Computed values

Within r2SCAN+rVV10, TlAlSe2 in I4/mcm is found to have a density of 6.25 g/cc, an energy relative to competing phases of -71 meV/atom and an E_coh of 3.75 eV atom⁻¹.